formula, space group, functional, lattice vibrational entropy at 50 K [J/(mol K)], lattice vibrational entropy at 100 K [J/(mol K)], lattice vibrational entropy at 200 K [J/(mol K)], lattice vibrational entropy at 298 K [J/(mol K)], lattice vibrational entropy at 600 K [J/(mol K)], lattice vibrational entropy at 1000 K [J/(mol K)]
Ca₄SnS₅, I4, r²SCAN, 24, 93, 222, 311, 479, 605
φ-AgIn₂, -, r²SCAN, 36.3, 76.8, 125.1, 154.5, 206.4, 244.5